Computed values

At the PET-OMat-S (machine-learned potential) level, tetragonal YbNa2Cl4 (I4/mmm) (remark: without LO-TO splitting) shows a top optical phonon of 252 cm-1.